DFT results

SrScPt2Zn2 (space group P-3m1)
functional: r²SCAN
Sc quadrupolar coupling magnitude: 6.66 MHz
frequency of the uppermost Sc NQR line: 1.43 MHz
EFG tensor eigenvalue Vzz for Zn: 6.34 ×10²¹ V/m²
Zn quadrupolar asymmetry parameter ηQ: 0.00
Zn quadrupolar coupling magnitude: 18.7 MHz
frequency of the uppermost Zn NQR line: 5.61 MHz

hafnium zirconium germanide (HfZrGe2) (space group R-3m)
functional: r²SCAN
Zr quadrupolar coupling magnitude: 1.12 MHz
frequency of the uppermost Zr NQR line: 0.336 MHz
EFG tensor eigenvalue Vzz for Ge: 0.10 ×10²¹ V/m²
Ge quadrupolar asymmetry parameter ηQ: 0.00
Ge quadrupolar coupling magnitude: 0.483 MHz
frequency of the uppermost Ge NQR line: 0.081 MHz